Calculated properties

Compound & Symmetry & Theory & ⟨d$_{NN}$⟩ (Ge site, 6-fold coordination) [Å] \\
\hline
Ge$_{6}$S$_{5}$Te & No. 12 & r2SCAN & 2.784 \\